Calculated properties

When Ruddlesden–Popper Sr3V2O7 (I4/mmm) is calculated with r2SCAN+U, the Pugh's ductility index (B/G) is 1.86, the compressional wave velocity is 6.87 km s⁻¹, the transverse sound velocity is 3.84 km s⁻¹, the Debye sound velocity vD is 4.27 km s⁻¹, the Debye characteristic temperature is 547 K and the minimal lattice thermal conductivity (k_min) is 1.5 W m-1 K-1.

When Ni on Sr's site in Sr4SbAsO (I4mm) (site 4b at 0 0.5 0.16, in the growth that favours it most) is calculated with r2SCAN+rVV10 with HSE06 band edges, the ΔEf(q = +2) with the Fermi energy at the VBM is 3.13 eV, the ΔEf(q = 0) with the Fermi energy at the VBM is 2.51 eV, the ΔEf(q = -1) with the Fermi energy at the VBM is 3.01 eV and the ΔEf(q = -2) with the Fermi energy at the VBM is 4.33 eV.

We ran HSE06 on Ba2FeAs2 (#72) and found that its calculated VBM–CBM gap is 0.42 eV.

We ran r2SCAN+rVV10 on K3Bi2InS6 (#12) and found that its Vzz(Bi) is 1.96 ×10²¹ V/m², its asymmetry parameter η of the Bi EFG tensor is 0.05, its magnitude of e²qQ/h at the Bi site is 20.0 MHz, its highest NQR transition frequency for Bi is 3.33 MHz, its Vzz(In) is 1.28 ×10²¹ V/m² and its asymmetry parameter η of the In EFG tensor is 0.19.

We ran AM05 on ZrAgAu (#107) and found that its V/N is 18.2 A^3/atom.

We ran r2SCAN+rVV10, against HSE06's band edges on a phosphorus-on-sulfur substitution (PS) in KNaS2 (#194) and found that its EC − ED is 2.06 eV, its dopant acceptor level above the VBM is 1.73 eV and its trap depth of the deepest defect level, relative to the nearest band edge is 0.57 eV.

When Be3ZnSe4 (P-43m) is calculated with PET-OMat-S (machine-learned potential), the lowest optical-branch frequency at the BZ center (negative for an imaginary mode) is 99.63 cm-1.

When TaMnPt6 (P4/mmm) is calculated with r2SCAN, the shear modulus G is 109 GPa, the E is 286 GPa, the Poisson ratio is 0.31, the density is 19.1 g/cm³, the bulk modulus under hydrostatic loading is 254 GPa and the universal anisotropic index is 0.43.

When CsIn(HPO4)2 (#2) is calculated with r2SCAN, the band center of the strongest IR absorption is 3188 cm-1, the intensity of the strongest IR band is 1979 km/mol, the IR intensity summed over all modes is 12324 km/mol and the maximum polar-mode LO frequency ωLO is 3271 cm-1.

When MnAl5 (#189) is calculated with r2SCAN, the maximum magnetic moment on an individual atom is 2.89 μ_B, the net magnetization is 0.00 T, the absolute DOS spin polarization at EF is 0.00 % and the lowest energy among non-FM spin configurations, referenced to FM is -199 meV per magnetic atom.

We ran r2SCAN on Sc5Rh6Zn (#71) and found that its Sc-3d N(EF) per eV per Sc atom is 0.30, its Rh-4d N(EF) per eV per Rh atom is 0.12 and its Zn-3d N(EF) per eV per Zn atom is 0.009.

We ran r2SCAN with spin–orbit coupling on electrons in orthorhombic ZnSb (Pbca) (remark: The undoped crystal's own electrons and holes change the coefficient by 10 μV/K or more up to 10¹⁹ per cm³ at 600 K and up to 10¹⁹ at 900 K, and the second set's often at heavier doping and lower temperature too. Those values hang on the gap, and on giving electrons and holes the same relaxation time. r2SCAN usually makes a gap too narrow. HSE06 gives these bands a gap of 0.57 eV) and found that its thermoelectric power at 600 K and a carrier density of 1e+18 cm⁻³ is -254 μV K⁻¹, its thermoelectric power at 600 K and a carrier density of 1e+19 cm⁻³ is -347 μV K⁻¹, its thermoelectric power at 600 K and a carrier density of 1e+20 cm⁻³ is -180 μV K⁻¹ and its thermoelectric power at 600 K and a carrier density of 1e+21 cm⁻³ is -84 μV K⁻¹.

We ran PET-OMat-S (machine-learned potential) on Cs2NiBr5 (#107) (remark: without LO-TO splitting) and found that its top zone-centre optical mode is 266 cm-1.

When Ca6Se3TeS2 (#12) is calculated with PET-OMAD-S (machine-learned potential) (remark: without LO-TO splitting), the top zone-centre optical mode is 254 cm-1.

When ZrPt2Zn3 (#191) is calculated with r2SCAN, the resistivity–mean free path product along the worst axis is 20.6 ×10⁻¹⁶ Ω m².

We ran r2SCAN on ScNbCo2Bi2 (#31) (T = 600 K) and found that its lattice contribution to the thermal conductivity along a within one grain of size 100 nm is 3.8 W m-1 K-1, its b-axis κph within one 100 nm crystallite is 3.3 W m-1 K-1 and its c-axis lattice thermal conductivity of a single 100 nm grain is 4.2 W m-1 K-1.